Within r2SCAN+rVV10 with HSE06 band edges, the scheelite ZrGeO$_4$ (001)/cubic SiC$_2$N$_4$ (100) interface is found to have a valence band lineup (ZrGeO$_4$ measured from SiC$_2$N$_4$) of -1.44 eV and a conduction band lineup (ZrGeO$_4$ measured from SiC$_2$N$_4$) of -1.18 eV.
Within r2SCAN+rVV10 with HSE06 band edges, R-3m RbTbSe2(0001) on P63/mmc MoTe2(0001), fit 2 (remark: 4f levels left out) is found to have a valence band lineup (RbTbSe$_2$ measured from MoTe$_2$) of 0.834 eV and a conduction band lineup (RbTbSe$_2$ measured from MoTe$_2$) of 2.16 eV.
Within r2SCAN+rVV10 with HSE06 band edges, the hexagonal GaN (0001)A/hexagonal WSe$_2$ (0001) interface is found to have a valence band lineup (GaN measured from WSe$_2$) of -0.40 eV and a conduction band lineup (GaN measured from WSe$_2$) of 1.38 eV.
P63/mmc MoTe2(0001) on P42/mnm ZnF2(100) was studied in r2SCAN+rVV10 with HSE06 band edges, where its valence band lineup (MoTe$_2$ measured from ZnF$_2$) equals 4.97 eV and its conduction band lineup (MoTe$_2$ measured from ZnF$_2$) equals 0.03 eV.
Within r2SCAN+rVV10 with HSE06 band edges, the rhombohedral GeTe (11$\bar{2}$0)/cubic C (110) interface is found to have a valence band lineup (GeTe measured from C) of 1.48 eV and a conduction band lineup (GeTe measured from C) of -3.12 eV.
Within r2SCAN+rVV10 with HSE06 band edges, the rhombohedral MoS$_2$ (0001)/rhombohedral KHoS$_2$ (0001) interface (remark: 4f levels left out) is found to have a valence band lineup (MoS$_2$ measured from KHoS$_2$) of -0.55 eV and a conduction band lineup (MoS$_2$ measured from KHoS$_2$) of -2.32 eV.
Within r2SCAN+rVV10 with HSE06 band edges, the tetragonal ThOS (001)/orthorhombic Au$_2$O$_3$ (110) interface is found to have a valence band lineup (ThOS measured from Au$_2$O$_3$) of -0.237 eV and a conduction band lineup (ThOS measured from Au$_2$O$_3$) of -0.890 eV.
the B3 BeTe (110)/cubic La$_2$Hf$_2$O$_7$ (110) interface was studied in r2SCAN+rVV10 with HSE06 band edges, where its valence band lineup (BeTe measured from La$_2$Hf$_2$O$_7$) equals 3.19 eV and its conduction band lineup (BeTe measured from La$_2$Hf$_2$O$_7$) equals -0.33 eV.
Within r2SCAN+rVV10 with HSE06 band edges, P42/n Ag4SiO4(110) on P212121 ZnO2H2(001) is found to have a valence band lineup (Ag$_4$SiO$_4$ measured from ZnO$_2$H$_2$) of 1.86 eV and a conduction band lineup (Ag$_4$SiO$_4$ measured from ZnO$_2$H$_2$) of -1.27 eV.
the NaCl-type KH (100)/cubic PbTiO$_3$ (100) interface was studied in r2SCAN+rVV10 with HSE06 band edges, where its valence band lineup (KH measured from PbTiO$_3$) equals -0.315 eV and its conduction band lineup (KH measured from PbTiO$_3$) equals 1.48 eV.
the rhombohedral Ba$_2$NF (01$\bar{1}$2)/hexagonal Nd$_2$O$_3$ (0001) interface, fit 4 was studied in r2SCAN+rVV10 with HSE06 band edges (remark: 4f levels left out), where its valence band lineup (Ba$_2$NF measured from Nd$_2$O$_3$) equals 4.45 eV and its conduction band lineup (Ba$_2$NF measured from Nd$_2$O$_3$) equals 1.02 eV.
Within r2SCAN+rVV10 with dielectric-dependent hybrid r2SCAN band edges, the tetragonal ZnGeAs$_2$ (110)/tetragonal CuAlSe$_2$ (110) interface (remark: not checked against measurements) is found to have a valence band lineup (ZnGeAs$_2$ measured from CuAlSe$_2$) of 0.82 eV and a conduction band lineup (ZnGeAs$_2$ measured from CuAlSe$_2$) of -0.76 eV.
Within r2SCAN+rVV10 with HSE06 band edges, P212121 BaGeO3(001) on P63/mmc MoS2(0001) is found to have a valence band lineup (BaGeO$_3$ measured from MoS$_2$) of -1.39 eV and a conduction band lineup (BaGeO$_3$ measured from MoS$_2$) of 2.67 eV.
the cubic PbS (110)/tetragonal InGaAs$_2$ (100) [zincblende (110)] interface, fit 2 was studied in r2SCAN+rVV10 with HSE06 band edges, where its valence band lineup (PbS measured from InGaAs$_2$) equals -0.229 eV and its conduction band lineup (PbS measured from InGaAs$_2$) equals -0.344 eV.
the tetragonal ZnF$_2$ (100)/cubic SiGe (110) interface was studied in r2SCAN+rVV10 with HSE06 band edges, where its valence band lineup (ZnF$_2$ measured from SiGe) equals -4.73 eV and its conduction band lineup (ZnF$_2$ measured from SiGe) equals 0.415 eV.
Within r2SCAN+rVV10 with HSE06 band edges, the monoclinic SrGa$_4$O$_7$ (100)/hexagonal MoS$_2$ (0001) interface is found to have a valence band lineup (SrGa$_4$O$_7$ measured from MoS$_2$) of -1.95 eV and a conduction band lineup (SrGa$_4$O$_7$ measured from MoS$_2$) of 0.980 eV.